Calculated properties

LiPdCl4 [P21/c] / r2SCAN+rVV10 / volume: 20.9 Å³/atom
Nd2Re3B6 [C2/c] / r²SCAN / absorption of a small sphere in water (400 to 700 nm): 11 μm²/μm³ / absorption of a small sphere in water (700 to 1350 nm): 4.5 μm²/μm³
InPSe3S [P1], n-type conduction / r2SCAN + SOC / highest power factor over relaxation time (with a coefficient of at least 100 microvolt per K, 300 K): 4.0 ×10¹⁰ W/(m K² s) / highest power factor over relaxation time (with a coefficient of at least 100 microvolt per K, 600 K): 13 ×10¹⁰ W/(m K² s)
V2WFe [P4/mmm] / r²SCAN / formation energy: -0.04 eV/atom
tetragonal Pd4S(001)/tetragonal Sr2ZnN2(110) / r2SCAN+rVV10 (remark: this method failed a lab check: work of separation) / work of separation: 1.96 J/m²
Pb4SnSe5 [R-3m] / r2SCAN+rVV10 / energy above hull: 10 meV/atom / cohesive energy: 3.56 eV/atom / density: 7.82 g/cm³ / formation energy with spin-orbit coupling: -0.539 eV/atom
2H-MoTe2 [P63/mmc] / Meep, on r2SCAN with the gap of HSE06 / wire-grid extinction ratio at 365 nm: 37.2 dB / wire-grid transmittance at 365 nm: 62 %
Hf3ZrC4 [P4/mmm], neutral interstitial H (H_i), 32-atom cell, from the pure elements / BEEF-vdW (remark: doubtful: it includes the strain energy of another functional's geometry) / formation energy: 0.97 eV